Simulation summary

Compound & Space group & Functional & Result \\
\hline
Sc3BN & P3m1 & DFT-r2SCAN & cell volume (Z = 1) 78.10 Å³ \\
TiGeAs & I4mm & PET-OMat-S (machine-learned potential) & cell volume (6 atoms) 98.77 Å³; volume per atom 16.46 Å³ \\
W2CuAl5 & P4/mmm & EAM (force field) & cell volume 129.3 Å³; number of atoms in the cell 8; volume per atom 16.16 Å³ \\
WMoS3Se & Pmc21 & HSE06+D3 & cell volume 221.5 Å³; number of formula units Z 2 \\